Computed values

Task: estimate the r2SCAN+SOC result for BaCuN [C2/c] (remark: The undoped crystal's own electrons and holes change the coefficient by 10 μV/K or more up to 10²⁰ per cm³ at 300 K, up to 10²⁰ at 600 K and up to 10²¹ at 900 K, and the second set's often at heavier doping and lower temperature too. Those values, of which some even have their sign reversed, hang on the gap, and on giving electrons and holes the same relaxation time. r2SCAN can close a real gap. HSE06 gives these bands a gap of 0.55 eV).
Answer: undoped conductivity over relaxation time (third, 300 K) 0.97 ×10¹⁸ per Ω m s, undoped conductivity over relaxation time (third, 600 K) 2.5 ×10¹⁸ per Ω m s and undoped conductivity over relaxation time (third, 900 K) 4.6 ×10¹⁸ per Ω m s

Q: What does PBEsol give for Na2Li2V4Se5S3 [Cm]?
A: The bulk modulus is 74 GPa.

Q: What does revTPSS give for LaRu2B2 [Fddd]?
A: The energy of formation is -0.46 eV/atom.

In experiments on the interface of ZnO with HfO2, the conduction band offset is 2.29 eV (HfO2's edge is the higher).
Task: estimate the r2SCAN+rVV10 with HSE06 band edges result for a HfO2(001) (Pbca)/ZnO(10-10) (P6_3mc) heterostructure.
Answer: valence offset (film less substrate) -1.70 eV and conduction offset (film less substrate) 1.79 eV